First-principles data

monoclinic Cs₃SnSb₃ (Cm) by r²SCAN → E_f -0.51 eV per atom
cubic Ta₆RhIr (Pm-3) by r²SCAN → modulus of rigidity (G) 127 GPa, Young modulus 326 GPa, negative ratio of transverse to axial strain 0.28, crystal density 16.9 g cm⁻³, K 249 GPa, universal elastic anisotropy index 0.56
Ba2Ac2Mn4O11 (Cmmm) by HSE → largest unsigned sphere-projected magnetic moment among manganese sites 3.30 μ_B
tetragonal Ga₂SbS₄ (I4/m), under biaxial strain of +0.8% in the (001) plane by r²SCAN (remark: doubtful: a missing or small moment may come from starting with too little spin, or none) → N(E) within ~0.2 eV of EF 0.667 states/eV per atom
tetragonal Au₅Zn (P4/mmm) by r²SCAN → Au 5d PDOS at EF (states/eV/Au atom) 0.079, Zn 3d PDOS at EF (states/eV/Zn atom) 0.006
monoclinic Sr₅Si₄ (C2/m) by r²SCAN → density of states at the Fermi level 0.32 per eV per atom
Mg2Rh4InSn (P4/mmm) by r²SCAN → N(EF) with SOC 0.18 per eV per atom
PdPbF6 (R-3) by MS2 (remark: doubtful: it includes the strain energy of another functional's geometry) → E_f -1.77 eV per atom
orthorhombic BSF (Amm2) by HSE06+BSE → lowest direct exciton binding energy 1.632 eV, excitation energy of the lowest-lying bright excitonic state 2.425 eV
Heusler Ru₂TiSn (Fm-3m), Ge atom occupying a Sn lattice site, Δμ at the growth limit of lowest defect ΔHf by r²SCAN with HSE06 band edges → defect formation energy at the valence band maximum (q = 0) 0.18 eV
tetragonal NiRhPt (I4mm) by r²SCAN → optical dielectric constant (real part, 633 nm) -19, imaginary part of the dielectric function at 633 nm 28
orthorhombic Sn₃Si₂ (Imma) by r²SCAN → E_f 0.16 eV per atom
rhombohedral Y₂GeC (R-3m), with the lattice vectors of Y₂SnC by r²SCAN → avg. NN distance rNN 2.711 Å, average Ge-site bond length (12 nearest neighbors) 3.464 Å
Ba2GeSb4S10 (P42/mbc) by r²SCAN+rVV10 and r²SCAN → frequency ω of the strongest infrared-active mode 192 1/cm, maximum IR mode intensity 1609 km/mol, combined IR intensity of all vibrational modes 7428 km/mol, highest LO frequency of the IR-active modes 401 1/cm
vacancy-ordered double perovskite rubidium hexabromopalladate(IV), conduction-band electrons by r²SCAN + SOC (remark: The undoped crystal's own electrons and holes change the coefficient by 10 μV/K or more up to 10¹⁸ per cm³ at 600 K and up to 10¹⁹ at 900 K, and the second set's often at heavier doping and lower temperature too. Those values hang on the gap, and on giving electrons and holes the same relaxation time. r2SCAN usually makes a gap too narrow. HSE06 gives these bands a gap of 1.22 eV) → thermoelectric power at 900 K and a carrier density of 1e+18 cm⁻³ -194 μV/K, thermoelectric power at 900 K and a carrier density of 1e+19 cm⁻³ -268 μV/K, thermoelectric power at 900 K and a carrier density of 1e+20 cm⁻³ -237 μV/K, thermoelectric power at 900 K and a carrier density of 1e+21 cm⁻³ -80 μV/K
monoclinic LaLu₃S₆ (P2₁/m) by r²SCAN shifted to the HSE06 gap → n(0) 2.52, high-frequency dielectric constant 6.34, n at 589 nm 2.68, static electronic birefringence 0.023, optical birefringence at 589 nm 0.028, threshold energy for direct absorption of 1 per micrometer 2.54 eV
monoclinic LuBiO₄ (P2/c) by HSE (remark: doubtful) → lowest optical phonon frequency at Γ (imaginary shown as negative) 35.91 1/cm
trigonal Cr₆CN₂ (P-31m) by r²SCAN → stiffness matrix element C11 336 GPa, stiffness matrix element C12 70.6 GPa, stiffness matrix element C13 99.8 GPa, stiffness matrix element C33 325 GPa, stiffness matrix element C44 141 GPa, stiffness matrix element C15 -10.4 GPa
orthorhombic Sr₂Pt₃Al₅ (Ibam) by r²SCAN → optical dielectric constant (real part, 633 nm) -7.1, imaginary part of the dielectric function at 633 nm 14
monoclinic Na₃Mn₂SbO₆ (C2/m) by r²SCAN+U (remark: without LO-TO splitting) → highest phonon wavenumber at q = 0 (without LO–TO splitting) 596 1/cm
YMoSi (P4/nmm) by r²SCAN+rVV10 → net spin moment 0.13 μB/atom
Ti2CoPtSi2 (R3m) by LAK → N(E) within ~0.2 eV of EF 0.549 states/eV per atom
rhombohedral Ca₂Pd₃O₈ (R-3m), valence-band holes by r²SCAN + SOC (remark: The undoped crystal's own electrons and holes change the coefficient by 10 μV/K or more up to 10¹⁹ per cm³ at 900 K, and the second set's often at heavier doping and lower temperature too. Those values, of which some even have their sign reversed, hang on the gap, and on giving electrons and holes the same relaxation time. r2SCAN usually makes a gap too narrow. HSE06 gives these bands a gap of 2.78 eV; The holes are so heavy that they may hop rather than move in bands, which the calculation assumes) → thermoelectric power at 300 K and a carrier density of 1e+18 cm⁻³ 709 μV/K, thermoelectric power at 300 K and a carrier density of 1e+19 cm⁻³ 511 μV/K, thermoelectric power at 300 K and a carrier density of 1e+20 cm⁻³ 316 μV/K, thermoelectric power at 300 K and a carrier density of 1e+21 cm⁻³ 144 μV/K
triclinic C₈H₁₀N₁₄O₄ (P-1), under biaxial strain of -1% in the (001) plane by r²SCAN+D3(BJ) → harmonic mean of the directional hole effective masses 1.749 m_0, E_strained − E_unstrained 0.188 meV per atom, mean biaxial stress (tension positive) -0.325 GPa
triclinic MoSb₂O₆ (P-1), (1-10) slab, top layer O, then MoSb₂, O and 2 O, from the bulk band edges by r²SCAN → CBM depth below vacuum 4.78 eV
orthorhombic K₃Mn₂Br₃Cl₄ (Immm) by r²SCAN+U+rVV10 → E_hull 45 meV per atom, crystal density 2.94 g cm⁻³
hexagonal FrNiI₃ (P6₃/mmc) by r²SCAN+U+rVV10 shifted to the HSE06 gap → ordinary-ray index of refraction at a wavelength of 589 nm 2.20, nc(589 nm) 2.23
triclinic C₁₀H₁₀F₂S₂ (P-1) by r²SCAN+rVV10 → stiffness matrix element C11 17.8 GPa, stiffness matrix element C12 8.7 GPa, stiffness matrix element C13 7.2 GPa, stiffness matrix element C22 18.7 GPa, stiffness matrix element C23 9.7 GPa, stiffness matrix element C33 20.0 GPa
Ag(111) (Fm-3m) on SrWO₄(112) (I4₁/a) by r²SCAN+rVV10 (remark: this method failed a lab check: work of separation) → work of separation per unit area 0.576 J/m2
hexagonal SrY₃ (P-6m2) by r²SCAN → 400–700 nm absorption cross section per volume of a sphere in water in the small-particle limit 22 μm²/μm³, 700–1350 nm absorption cross section per volume of a sphere in water in the small-particle limit 5.7 μm²/μm³
tetragonal CuZnGa₄ (I4/mcm) by r²SCAN → unscreened free-carrier plasma energy ħω_p 7.02 eV, minimum unscreened ħω_p over polarizations 6.35 eV, energy of the lowest plasmon mode 14.26 eV, localised surface plasmon Q factor (−ε1/ε2) for 633 nm light 0.80, solar energy absorption of an opaque layer 21 %, visible light transmission (VLT) through a 10 nm film 8 %
orthorhombic NbNiRuPt (Pmmm) by r²SCAN → nearest-neighbour bond length d(Nb–Ru) 2.65 Å, nearest-neighbour bond length d(Ni–Pt) 2.65 Å